DFT results

Sr2MgGa4Al3 (#115)
functional: r²SCAN
absorption of a small sphere in water (400 to 700 nm): 11 μm²/μm³
absorption of a small sphere in water (700 to 1350 nm): 5.5 μm²/μm³

TaNb6Zn (#38)
functional: r²SCAN
absorption of a small sphere in water (400 to 700 nm): 13 μm²/μm³
absorption of a small sphere in water (700 to 1350 nm): 3.3 μm²/μm³

BaMg6In4 (#187)
functional: r²SCAN
absorption of a small sphere in water (400 to 700 nm): 10 μm²/μm³
absorption of a small sphere in water (700 to 1350 nm): 3.7 μm²/μm³

Mg6AuZn (#139)
functional: r²SCAN
absorption of a small sphere in water (400 to 700 nm): 6.4 μm²/μm³
absorption of a small sphere in water (700 to 1350 nm): 1.5 μm²/μm³